Formula & Space group & Theory & Result \\
\hline
ReNCl4 & I4 & r2SCAN+rVV10 & field gradient Vzz (Re) -18.1 ×10²¹ V/m²; field gradient's asymmetry (Re) 0.00; quadrupole coupling size (Re) 850 MHz; highest NQR line (Re) 255 MHz; field gradient Vzz (N) -7.34 ×10²¹ V/m²; field gradient's asymmetry (N) 0.00 \\
BaPd$_{2}$SbP & No. 139 & r²SCAN & field gradient Vzz (Ba) -2.95 ×10²¹ V/m²; field gradient's asymmetry (Ba) 0.00; quadrupole coupling size (Ba) 16.8 MHz; highest NQR line (Ba) 8.41 MHz; field gradient Vzz (Sb) 16.3 ×10²¹ V/m²; field gradient's asymmetry (Sb) 0.00 \\
La$_{2}$C$_{2}$Cl & No. 15 & r²SCAN & field gradient Vzz (Cl) -1.21 ×10²¹ V/m²; field gradient's asymmetry (Cl) 0.30; quadrupole coupling size (Cl) 2.38 MHz; highest NQR line (Cl) 1.21 MHz \\
BiSc$_{4}$N$_{3}$ & No. 194 & r²SCAN & field gradient Vzz (Bi) -60.3 ×10²¹ V/m²; field gradient's asymmetry (Bi) 0.00; quadrupole coupling size (Bi) 615 MHz; highest NQR line (Bi) 103 MHz \\